Computed values

* gallium antimonide: a calculation of effective masses (r²SCAN on HSE06's structure, without spin-orbit coupling) distance from the electrons' edge to the other spin's 0.00 eV, electrons' distance to the next band at their edge 2.60 eV, holes' least distance to the next band, among the states near their edge 0.00 eV, hole mass in the lightest direction 0.28 mₑ, hole mass in the heaviest direction 0.28 mₑ, distance from the holes' edge to the other spin's 0.00 eV; vs experimental value: hole mass 0.4 m_e (cubic)